First-principles data

| compound | symmetry | case | theory | long-time d-shell moment in the paramagnet (maximum over sites) [μ_B] | max. instantaneous d moment [μ_B] | effective mass enhancement |
|---|---|---|---|---|---|---|
| V3MoSe2Te6 | P3m1 | on the lattice of W3MoSe2Te6 | PBEsol+DMFT | 0.748 | 2.001 | 1.715 |